{"formula": "HgPb2ZnTe4", "sg": "C2/m, No. 12", "xc": "r2SCAN meta-GGA", "volume of the conventional unit cell [Å³]": 485.7, "number of formula units Z": 2}
{"formula": "KEuPSe4", "sg": "P21/m, No. 11", "xc": "AM05", "cell volume (Z = 2) [Å³]": 410.2}
{"formula": "PbGe", "sg": "I-4m2, No. 119", "xc": "DFT (PBE)", "unit cell volume (4 atoms) [Å³]": 105.6}
{"formula": "LiPd2Be15", "sg": "P3m1, No. 156", "xc": "r2SCAN meta-GGA", "unit cell volume (18 atoms) [Å³]": 160.2}
{"formula": "Li7CuTe2O10", "sg": "P-1", "xc": "r2SCAN meta-GGA", "conventional cell volume (Z = 1) [Å³]": 194.6, "volume per atom [Å³]": 9.730}
{"formula": "chalcopyrite CuGaTe2", "sg": "I-42d", "xc": "DFT (PBE)", "conventional cell volume (Z = 4) [Å³]": 452.1, "volume per atom [Å³]": 28.25}
{"formula": "Cu3Ti2Ta2O12", "sg": "Pn-3, No. 201", "xc": "r2SCAN+U", "cell volume (38 atoms) [Å³]": 411.9, "volume per atom [Å³]": 10.84}
{"formula": "MoCr5", "sg": "C2/m, No. 12", "xc": "r2SCAN meta-GGA", "cell volume (12 atoms) [Å³]": 145.4}
{"formula": "Rh3In6Sn", "sg": "R-3m", "xc": "r2SCAN meta-GGA", "volume of the conventional unit cell (hexagonal axes, 60 atoms) [Å³]": 1248, "volume per atom [Å³]": 20.80}
{"formula": "NaTlFe2S4", "sg": "Cm, No. 8", "xc": "DFT (PBEsol)", "remark": "not the ground state; doubtful", "conventional cell volume [Å³]": 319.3, "number of atoms in the cell": 16}
{"formula": "BaGd2O3", "sg": "P-3m1, No. 164", "xc": "HSE06 hybrid DFT", "remark": "not the ground state", "volume of the unit cell [Å³]": 99.03, "number of atoms in the cell": 6}
{"formula": "LuIn2Bi2As", "sg": "P-6m2", "xc": "SCAN", "volume of the unit cell (Z = 1) [Å³]": 215.7, "volume per atom [Å³]": 35.96}